crystal & symmetry & case & theory & G₀W₀(HSE06) fundamental gap [eV] & minimum spin-conserving direct band gap (HSE06+G0W0) [eV] & CBM exchange splitting (G0W0, HSE06 starting point) [eV] & VBM exchange splitting ΔE_ex (G₀W₀/HSE06) [eV] \\
\hline
NiMnS2 & R3m & start: HSE06 & G0W0@HSE06 & 2.22 & 3.02 & 0.16 & 0.00 \\
chromic arsenate (CrAsO4) & I41md & start: HSE06 & G0W0@HSE06 & 2.59 & 3.26 & 0.00 & 0.00 \\
NaVF3 & R3c & start: HSE06 & G0W0@HSE06 & 5.81 & 5.85 & 0.00 & 0.00 \\
FeCrF6 & R-3 & start: HSE06 & G0W0@HSE06 & 6.01 & 6.01 & 2.38 & 1.69 \\